Computed values

| Crystal | Symmetry | Theory | Remark | Result |
|---|---|---|---|---|
| Fe4RhPd2Ni | P4/mmm | AM05 | another spin order may be lower | magnetic moment 12.92 μB/formula unit |
| Ca3UO6 (calcium uranium oxide) | P2_1/c, no. 14 | r2SCAN | - | magnetic moment 0.00 μB per formula unit |
| Cd2CoFeO6 (cadmium cobalt iron oxide) | P-1, no. 2 | r²SCAN+U | - | net moment 7.0 μB/formula unit |
| Mn3Ge | P63/mmc | PBE | - | total spin moment 4.85 μB/formula unit |
| Al3In3S8Si | P4_222, no. 93 | r²SCAN+rVV10 | - | total magnetic moment 0.00 μB per formula unit |
| YAgS2 (yttrium silver sulfide) | P2_1/c, no. 14 | r2SCAN | - | magnetic moment 0.00 μB/formula unit |
| AgCrO2 (silver chromium oxide) | C2/m, no. 12 | PBEsol | - | total magnetic moment per formula unit 0.00 μB |
| SrLaAlO4 (strontium lanthanum aluminum oxide) | P2_12_12_1, no. 19 | HSE06 | - | total magnetic moment 0.00 μB per formula unit |
| Bi2O12S3 | R-3, no. 148 | r2SCAN | - | magnetic moment per formula unit 0.00 μB |
| Bi3TcO7 (bismuth technetium oxide) | P2_1, no. 4 | r2SCAN | - | net magnetic moment 2.00 μB/formula unit |
| Bi31MnO32Se16 | P4mm | r2SCAN | the magnetic order is undecided | magnetic moment 4.0 μB/formula unit |
| MgAl2 | Immm | r2SCAN | - | total spin moment 0.00 μB/formula unit |
| Fe3Co4Ni5 | P4/mmm | LAK | another spin order may be lower | total spin moment 19.58 μB per formula unit |
| intermetallic GdFe4Ga8 | I4/mmm, no. 139 | r2SCAN | the magnetic order is undecided | total spin moment per formula unit 1.67 μB |
| Ba3Nb2CrO9 (barium niobium chromium oxide) | P-3m1, no. 164 | HSE06 | - | M_tot 2.00 μB per formula unit |
| intermetallic LiMnZn6 | P4/mmm, no. 123 | r2SCAN | - | net magnetic moment 0.00 μB per formula unit |
| Au2Fe2O5Se2Sr3 | I4/mmm, no. 139 | HSE06 | another spin order may be lower | total magnetic moment per formula unit 10.00 μB |
| β-B2HfO5 | - | r2SCAN | - | net magnetic moment 0.00 μB per formula unit |
| CaIn2O4 (calcium indium oxide) | Fd-3m, no. 227 | r2SCAN | - | net moment 0.00 μB/formula unit |
| Ce6InO12 | P-3m1 | r2SCAN | the magnetic order is undecided | magnetic moment per formula unit 1.00 μB |
| ZnCoS2 (zinc cobalt sulfide) | P3m1, no. 156 | r2SCAN | - | M_tot 0.00 μB per formula unit |
| intermetallic Rb5AuBi2 | C2/m, no. 12 | r²SCAN+rVV10 | - | total magnetic moment per formula unit 0.00 μB |
| CaCu5-type Cu5Eu | - | r2SCAN | - | magnetic moment 7.24 μB/formula unit |
| zircon-type CrEuO4 | - | SOGGA | - | total spin moment per formula unit 7.00 μB |
| Fe2GaAs2 (iron gallium arsenide) | Pm, no. 6 | r2SCAN | - | total spin moment per formula unit 0.00 μB |
| intermetallic TiW2NbCo8 | R3m, no. 160 | PBEsol | another spin order may be lower | total spin moment per formula unit 3.21 μB |
| CaCdNi2O12Sm4 | P-1, no. 2 | r2SCAN | 4f moments left out | net magnetic moment 0.00 μB/formula unit |
| CaPb2Sb2 | R-3m | r²SCAN+rVV10 | - | net moment per formula unit 0.00 μB |
| La3CrO (lanthanum chromium oxide) | Pm-3m, no. 221 | WC | another spin order may be lower | magnetic moment 3.76 μB/formula unit |
| Lu2BeZrO6 (lutetium beryllium zirconium oxide) | Cmc2_1, no. 36 | HSE06 | - | net magnetic moment 0.00 μB per formula unit |
| BaCCrN4Pa2 | Immm, no. 71 | r2SCAN | - | magnetic moment 1.55 μB/formula unit |
| MnFe5Si4 | R-3m | r2SCAN | the magnetic order is undecided | total magnetization per formula unit 3.54 Bohr magnetons |